Computed values

Formula	Symmetry	Method	Result
tetragonal Ti₅FeCo₄	P4/mmm	r2SCAN	G-modulus 89.1 GPa; Young's modulus E 224 GPa; Poisson's ratio 0.26; ρ_calc 6.62 g/cm³; bulk modulus B 152 GPa; universal elastic anisotropy index 0.00
Tl2AgTaS4	P21/c	r2SCAN+rVV10	G-modulus 11.4 GPa; Young's modulus E 30.4 GPa; Poisson's ratio 0.34; ρ_calc 6.61 g/cm³; bulk modulus B 30.6 GPa; universal elastic anisotropy index 0.38
triclinic SrP₈	P-1	r2SCAN	G-modulus 26 GPa; Young's modulus E 64 GPa
tetragonal TiMnCu₄Zn₂	P4/mmm	r2SCAN	G-modulus 49.7 GPa; Young's modulus E 133 GPa; Poisson's ratio 0.33; ρ_calc 7.81 g/cm³; bulk modulus B 132 GPa; universal elastic anisotropy index 5.5
CaMg2Ga	Cmcm	r2SCAN	G-modulus 28.5 GPa; Young's modulus E 69.2 GPa; Poisson's ratio 0.21; ρ_calc 2.72 g/cm³; bulk modulus B 39.7 GPa; universal elastic anisotropy index 0.75
orthorhombic SrNi₁₀As₆	Pnma	r2SCAN	G-modulus 43 GPa; Young's modulus E 115 GPa
tetragonal ScHfNb	P4/nmm	r2SCAN	G-modulus 41.5 GPa; Young's modulus E 108 GPa; Poisson's ratio 0.30; ρ_calc 8.07 g/cm³; bulk modulus B 90.7 GPa; universal elastic anisotropy index 0.41
tetragonal MnPdGa₂	P4/mmm	r2SCAN	G-modulus 47.5 GPa; Young's modulus E 126 GPa; Poisson's ratio 0.32; ρ_calc 8.71 g/cm³; bulk modulus B 117 GPa; universal elastic anisotropy index 0.99